Within r2SCAN with HSE06 band edges, a Zr_Lu center in Lu3 O6 Sc1 [No. 148] (in the growth regime where the defect forms most readily) is found to have a formation energy with Fermi level in mid gap of -1.34 eV.
Within r2SCAN+rVV10 with HSE06 band edges, Se on Te's site in Y2TeSe2 [Immm] (in the growth that favours it most) is found to have a formation energy with Fermi level in mid gap of 0.20 eV.
A Ga_Be center in α-beryllium chloride [No. 72] (in the growth regime where the defect forms most readily) was studied in r2SCAN+rVV10 with HSE06 band edges, where its formation energy with Fermi level in mid gap equals 1.68 eV.
Within r2SCAN with HSE06 band edges, a Ge_N center in Ge2 N6 Sr5 [No. 15] (8f (0.22, 0.07, 0.44), at equilibrium with the competing phases the host would decompose into) (remark: further charges may be stable) is found to have a formation energy with Fermi level in mid gap of 2.55 eV.
Within r2SCAN+rVV10 with HSE06 band edges, a V_Te center in As3 Sb1 Te6 [No. 11] (lattice site 2e (0.57, 0.25, 0.9), growth environment where the defect forms most readily) (remark: further charges may be stable) is found to have a formation energy with Fermi level in mid gap of 1.28 eV.
Within r2SCAN with HSE06 band edges, a F_O center in Er1 Na1 O2 [No. 15] (8f (0.21, 0.44, 0.21), growth conditions giving the lowest defect formation energy) (remark: further charges may be stable) is found to have a formation energy with Fermi level in mid gap of -0.25 eV.
Within r2SCAN with HSE06 band edges, an Al_Zn center in Li3 O6 Sb1 Zn2 [No. 12] (in the growth regime where the defect forms most readily) (remark: further charges may be stable) is found to have a formation energy with Fermi level in mid gap of -0.04 eV.
B on N's site in Mg3BN3 [P4/mmm] (site 2g at 0 0 0.33, in the growth that favours it most) was studied in r2SCAN with HSE06 band edges (remark: further charges may be stable), where its formation energy with Fermi level in mid gap equals 3.13 eV.